## H7 Mg3 Re1 in P6₃/mmc
DFT (r2SCAN) results
bulk modulus K: 68 GPa

## As1 V1 Zr1 in P2₁/m
DFT (r2SCAN) results
average QTAIM atomic volume of Zr: 15.1 Å3
average QTAIM atomic volume of V: 13.2 Å3
average QTAIM atomic volume of As: 21.9 Å3

## C1 O2 in Pbcn, at p = 4.5 GPa
r2SCAN+D3(BJ) results
lowest Γ-point phonon frequency excluding acoustic modes (imaginary reported as negative): -43.30 1/cm

## F3 O1 Sb1 in P4₂/mnm
r2SCAN+rVV10 shifted to the HSE06 gap results
ordinary index n_o at 589 nm (E ⊥ c): 1.60
real part of the refractive index for E ∥ c at 589 nm: 1.67

## Rb2Cu2CrS4 in P42/mcm
DFT (r2SCAN) results
Curie transition temperature: 9.4 K
T_ord (mean field): 13 K
Weiss temperature: 13 K
bandwidth of spin-wave excitations: 6.0 meV
spin stiffness D: 20 meV Å²
magnetic exchange stiffness (A_ex): 0.08 pJ/m

## LiMnGeO4 in Imma
r2SCAN+U shifted to the HSE06 gap results
static refractive index n(0): 1.94
electronic contribution to the dielectric constant: 3.77
RI at 589 nm: 2.00
optical birefringence (λ → ∞): 0.161
Δn(589 nm): 0.171
Abbe number (ν_d): 17

## Ir2Te3 in Pbcn
DFT (r2SCAN) results
ΔE_f: -0.3 eV/atom

## Ba5Mo2N7 in P-1, (111) surface, ending in Ba over Ba, N, N, N, 2 Ba, BaN, N, N and Mo, from the bulk band edges
hybrid DFT (HSE06) results
remark: The ionisation energy lies outside the usual range, so it may be wrong
E_vac − E_VBM: 1.6 eV

## Ga2 Ir1 Zr6 in P-62m
DFT (r2SCAN) results
DOS(E_F) (with SOC): 1.10 per eV per atom

## Cu1 F6 Fe1 in Fm-3m
r2SCAN+U results
V/N: 14 Å^3/atom

## Pd5 Pt4 Zn1 in Pmmm
DFT (r2SCAN) results
net magnetic moment μ: 0.1 μB per atom

## O3 W1 in P-42₁m, S_O, atomic position 4e: 0.24, 0.74, 0.51
r2SCAN with HSE06 band edges results
remark: further charges may be stable; The perfect crystal gains by a distortion that a defect or a carrier set off in another calculation, so it is probably unstable at 0 K, and these numbers are for the undistorted form
transition level ε(4+/0) measured from the VBM: 2.04 eV
transition level ε(4+/0) measured down from the CBM: 0.43 eV

## Au3 Cu3 Pd1 in R-3
DFT (r2SCAN) results
electron occupation of the 4d subshell per palladium atom: 9.5
mean energy of the filled palladium 4d states measured from the Fermi level: -2.54 eV
electron occupation of the 3d subshell per copper atom: 9.8
mean energy of the filled copper 3d states measured from the Fermi level: -2.50 eV
electron occupation of the 5d subshell per gold atom: 9.7
mean energy of the filled gold 5d states measured from the Fermi level: -4.63 eV

## HfZrON2 in I4mm
DFT (r2SCAN) results
frequency of the strongest Raman-active phonon: 653 1/cm
percentage of the total Raman spectral area in the strongest line: 39
Raman scattering efficiency of the most intense mode: 370 ×10⁻⁹ per cm per sr
total Raman scattering efficiency S: 940 ×10⁻⁹ per cm per sr
mean optical dielectric constant: 5.12

## cerussite (PbCO₃), Oᵢ
r2SCAN with HSE06 band edges results
unpaired electron count at charge +2: 0.00
unpaired electron count at charge +1: 1
unpaired electron count at charge 0: 0.00
unpaired electron count at charge -2: 0.00

## Hf1 In1 Ir1 Ru1 in F-43m
DFT (r2SCAN) results
plasma energy ħω_p: 1.6 eV
⟨v_F²⟩^(1/2): 0.39 ×10⁶ m/s
Allen–Dynes logarithmically averaged phonon energy: 16 meV
Allen–Dynes root-mean-square phonon frequency ω_2: 20 meV
EPC constant λ × second moment of the phonon energy ⟨ω²⟩: 13 meV²
phonon energy at 50% of the integrated e-ph coupling strength λ: 19 meV

## Al3 Cr1 Sc2 in P6₃/mmc
DFT (r2SCAN) results
relative change in magnetic moment per unit volumetric strain, (dM/M)/(dV/V): 0.70
B: 93.6 GPa

## Pb1 Pt5 Si1 in P4/mmm, Al_Si, 1 of 4 replaced
DFT (r2SCAN) results
DOS within ~0.4 eV of E_F: 0.278 states/eV per atom

## Ga2 O7 Si1 Sr2 in P2₁, 300 K
DFT (r2SCAN) results
size of cubic forces relative to harmonic forces in per cent for classical thermal motion: 16
four-phonon scattering as a percentage of all scattering of heat-carrying phonons: 11
100 × κ_C/(κ_P + κ_C): 15

## Ag1 Al1 Te4 Zn2 in I-42m
r2SCAN+rVV10 results
E above hull: 5 meV per atom
cohesive energy: 3.00 eV/atom
mass density: 5.52 g/cm³
spin-orbit-corrected formation energy per atom: -0.451 eV/atom

## Au6 La1 Zn6 in Immm
DFT (r2SCAN) results
worst-axis ρ_0λ: 21.6 ×10⁻¹⁶ Ω m²

## amorphous As₀.₃₅Sb₀.₃₁Te₀.₁₃Se₀.₂₁
r2SCAN+rVV10 results
remark: a learned potential made the glass; its conductivities tend to be high
Cahill–Pohl κ_min at 300 K: 0.28 W/(m·K)
κ_min (Cahill-Pohl, high-T limit): 0.29 W/(m·K)
longitudinal sound speed c_L: 2.38 km/s
v_T: 1.30 km/s

## Nb6 Ni1 V1 in I4/mmm
DFT (r2SCAN) results
electron occupation of the 4d subshell per niobium atom: 4.3
mean energy of the filled niobium 4d states measured from the Fermi level: -1.99 eV
electron occupation of the 3d subshell per vanadium atom: 3.9
mean energy of the filled vanadium 3d states measured from the Fermi level: -1.38 eV
electron occupation of the 3d subshell per nickel atom: 8.7
mean energy of the filled nickel 3d states measured from the Fermi level: -2.30 eV

## Mg2TiIr5B2 in P4/mbm, Ag substituting for Ir (4-fold site), 1 in 20
BEEF-vdW results
remark: doubtful: it includes the strain energy of another functional's geometry
substitutional energy: 2.4 eV